DFT results

* YNi₃Mn₂ in P6/mmm: HSE06 cell volume V 93.41 Å³, number of atoms in the cell 6, volume per atom 15.57 Å³
* CoNi in P4/nmm: r2SCAN volume of the conventional unit cell 42.48 Å³, number of atoms in the cell 4
* AlCu in R3̄m: PBE cell volume V (hexagonal axes) 82.85 Å³, number of formula units Z 3
* Sn₂Si₇C in R3m: PBEsol unit-cell volume (hexagonal axes) 612.0 Å³, number of formula units Z 3
* MgHg₂Zn₂O₅ in R3m: PBEsol unit-cell volume (hexagonal axes, 30 atoms) 410.2 Å³
* LuPrSn6 in P4/mmm: SevenNet-0 (machine-learned potential) unit-cell volume (8 atoms) 213.5 Å³, volume per atom 26.69 Å³
* NaTaWN4 in Pm: r2SCAN unit cell volume (14 atoms) 186.8 Å³
* GaGeSiP in Pmn2₁: r²SCAN+rVV10 unit cell volume (Z = 2) 164.5 Å³, volume per atom 20.56 Å³
* B1 SiC: LDA cell volume 64.87 Å³, number of atoms in the cell 8
* InGa₂AlSb₄ in Cm: PBEsol unit cell volume 481.4 Å³, number of formula units Z 2
* Ba4Cu3TeO12 in R-3m: r2SCAN cell volume V (hexagonal axes, 60 atoms) 805.2 Å³, volume per atom 13.42 Å³
* CdSnMg₂O₄ in Pmm2: rev-vdW-DF2 volume of the conventional unit cell (8 atoms) 133.3 Å³
* Li₃MgSn₄ in P4/mmm: PBEsol conventional cell volume (Z = 1) 168.1 Å³, volume per atom 21.01 Å³
* TaAu₅ in P6̄2m: N12 unit cell volume 102.7 Å³, number of atoms in the cell 6, volume per atom 17.12 Å³
* Ge3SbO4F3 in R3: rev-vdW-DF2 volume of the unit cell (hexagonal axes) 541.8 Å³, number of atoms in the cell 33
* Pd2GeSi in Pmn21: PBEsol volume of the conventional unit cell (8 atoms) 121.4 Å³